First-principles data

CsRbCd2SbAs (Amm2) | PET-OMAD-S (machine-learned potential) | unit cell volume: 1538 Å³ | number of formula units Z: 8
Cs2InBiBr6 (Fm-3m) | DFT (r2SCAN) | unit cell volume (Z = 4): 1644 Å³
CsCdP (P6_3/mmc) | PET-OMat-S (machine-learned potential) | unit cell volume: 202.6 Å³ | number of atoms in the cell: 6 | volume per atom: 33.77 Å³
hexagonal ZnTe (P6_3mc) | AM05 | unit cell volume: 113.1 Å³ | number of atoms in the cell: 4 | volume per atom: 28.26 Å³
Ag4P3 (P6/mmm) | r²SCAN+rVV10 | unit cell volume: 289.0 Å³ | number of formula units Z: 2
GeSiN2O (Cc) | DFT-PBE | unit cell volume: 265.6 Å³ | number of formula units Z: 4 | volume per atom: 13.28 Å³
In3Ga3P4Sb2 (P3m1) | N12 | unit cell volume (Z = 1): 302.8 Å³
SrZnInGa2 (Imm2) | N12 | unit cell volume: 216.6 Å³ | number of formula units Z: 2 | volume per atom: 21.66 Å³
Zr5Sn3 (P63/mcm) | DFT (r2SCAN) | unit cell volume: 364.5 Å³ | number of atoms in the cell: 16 | volume per atom: 22.78 Å³
LuPd3Se4 (Pm-3n) | DFT (r2SCAN) | unit cell volume (16 atoms): 337.6 Å³
VFe2P (I4/mmm) | DFT (r2SCAN) | unit cell volume: 173.9 Å³ | number of formula units Z: 4
CuPS (Pmn2_1) | DFT (r2SCAN) | unit cell volume: 96.75 Å³ | number of formula units Z: 2 | volume per atom: 16.13 Å³
Zn2VO(PO4)2 (I4cm) | r²SCAN+U+rVV10 | unit cell volume: 709.5 Å³ | number of atoms in the cell: 56 | volume per atom: 12.67 Å³
W2MoReS8 (P-6m2) | rev-vdW-DF2 | unit cell volume (12 atoms): 214.2 Å³
MnCoNbSi2 (I-4m2) | MACE-MPA-0 (machine-learned potential) (remark: not the ground state) | unit cell volume (10 atoms): 129.8 Å³ | volume per atom: 12.98 Å³
NaLiMn2Fe4(PO4)6 (P1) | r²SCAN+U | unit cell volume: 435.9 Å³ | number of formula units Z: 1 | volume per atom: 11.47 Å³
Ba2Mn2Al5In (I4/mmm) | hybrid DFT (HSE06) | unit cell volume: 436.6 Å³ | number of atoms in the cell: 20 | volume per atom: 21.83 Å³
Ag2ZrTe3 (C2/m) | r²SCAN+rVV10 | unit cell volume: 669.4 Å³ | number of formula units Z: 4
CsNa2SbSe3S (Cm) | DFT-PBEsol | unit cell volume (Z = 2): 508.0 Å³ | volume per atom: 31.75 Å³
ScZrTi2N4 (P2/m) | DFT (r2SCAN) | unit cell volume: 84.40 Å³ | number of formula units Z: 1
Al2SnO5 (P-1) | SevenNet-l3i5 (machine-learned potential) | unit cell volume: 350.2 Å³ | number of atoms in the cell: 32
Bi2Te3 (R-3m) | PBE+D3(BJ) | unit cell volume (hexagonal axes): 504.4 Å³ | number of atoms in the cell: 15
Ba2TiRuO6 (P4/mmm) | MACE-MPA-0 (machine-learned potential) | unit cell volume (10 atoms): 133.0 Å³ | volume per atom: 13.30 Å³
Pb2MgSnS4 (R-3m) | DFT-PBEsol | unit cell volume (hexagonal axes, Z = 3): 556.1 Å³